Formula  Symmetry  Functional  Result
monoclinic Ga3Al2P5  Cm  GFN1-xTB (tight binding)  volume of the conventional unit cell 440.3 Å³; number of atoms in the cell 20
CaAgCu4  I-4m2  GGA-PBEsol  cell volume V 175.5 Å³; number of atoms in the cell 12
tetragonal C4H6HgN8  I41/a  r²SCAN+rVV10  unit cell volume 1625 Å³; number of atoms in the cell 152; volume per atom 10.69 Å³
CuAu-type copper indium telluride  -  GGA-PBE  cell volume (4 atoms) 125.2 Å³; volume per atom 31.30 Å³